Calculated properties

* Cu$_4$InNb in F$\bar{4}$3m: PBEsol+SOC (remark: doubtful: a missing or small moment may come from starting with too little spin, or none) magnetic moment 0.00 μB per formula unit
* BeLi$_2$SnTe$_4$ in Pc: r2SCAN+rVV10 total magnetic moment per formula unit 0.00 μB
* CuSbSr in P6$_3$/mmc: r2SCAN+rVV10 net magnetic moment 0.00 μB per formula unit
* As$_2$NiU in P4/nmm: PBEsol (remark: not the ground state) total spin moment per formula unit 1.27 μB
* AgLaTe2 in P-421m: r2SCAN total spin moment per formula unit 0.00 μB
* H$_3$IrSc in P4/mbm: r2SCAN net magnetic moment 0.00 μB per formula unit
* Au$_3$Hf$_2$Pt$_2$Sc$_3$Sn$_5$ in Imm2: HSE06 total spin moment per formula unit 0.00 μB
* Cu$_4$FeIn$_8$Mn$_3$O$_{20}$ in Pmm2: r2SCAN total magnetic moment per formula unit 0.00 μ_B
* CoPd$_7$Si$_8$ in P$\bar{1}$: r2SCAN net moment 0.00 μB/formula unit
* PtY$_2$ in Pnma: r2SCAN total magnetization 0.00 μB per formula unit
* Ga$_6$LiSi in R$\bar{3}$m: r2SCAN+rVV10 net magnetic moment 0.00 μB per formula unit
* AlGeZr$_2$ in Amm2: r2SCAN total magnetic moment 0.00 μB per formula unit
* Pt$_2$S$_2$Sc$_7$ in C2/m: r2SCAN magnetic moment 0.00 μB/formula unit
* AlMn in P4/mmm: PBEsol (remark: other calculations of this phase find no net moment) magnetic moment 1.83 μB per formula unit
* Bi$_3$GaSe$_6$ in P$\bar{3}$m1: r2SCAN+rVV10 total magnetic moment per formula unit 0.00 μB
* HPd$_3$Tl in Pm$\bar{3}$m: r2SCAN magnetic moment 0.00 μB per formula unit
* Co$_2$FeNi in P4/mmm: optB88-vdW net moment 6.36 μB/formula unit
* Al$_4$AuCeGe$_2$ in R$\bar{3}$m: r2SCAN (remark: the magnetic order is undecided) total spin moment 0.06 μB/formula unit
* Mo$_4$Ta$_3$ in I4/mmm: r2SCAN net moment 0.00 μB/formula unit
* O$_4$Y$_3$ in Pnma: r2SCAN total magnetization 0.00 μB per formula unit
* Ca$_2$F$_2$FeO$_2$ in I4/mmm: HSE03 (remark: another spin order may be lower) magnetic moment per formula unit 4.00 μB
* PtS in P42/mmc: r2SCAN net moment 0.00 μB/formula unit
* BeCd$_3$Te$_4$ in Pmn2$_1$: HSE06 magnetic moment 0.00 μB per formula unit
* Cs$_2$Na$_3$O$_5$Ta in C2/c: r2SCAN total magnetic moment per formula unit 0.00 μ_B
* CdCo$_4$Zr in F$\bar{4}$3m: r2SCAN total magnetic moment 5.84 μB per formula unit
* RbLiMnO3 in Cmcm: PBE+U total magnetic moment per formula unit 0.00 μB
* As$_2$CaO$_6$ in P$\bar{3}$1m: r2SCAN+rVV10 magnetic moment per formula unit 0.00 μB
* In$_{16}$O$_{17}$ in Cm: r2SCANh magnetic moment per formula unit 0.00 μB
* cubic LaAlO3 in Pm-3m: HSE06 net moment per formula unit 0.00 μB
* NdAgOS in P4/nmm: r2SCAN (remark: 4f moments left out) magnetic moment 0.00 μB/formula unit
* Ga$_6$MgTi in Fm$\bar{3}$m: r2SCAN net moment 0.00 μB/formula unit
* B$_2$C$_6$NaY in P$\bar{6}$m2: r2SCAN total magnetic moment 0.00 μB/formula unit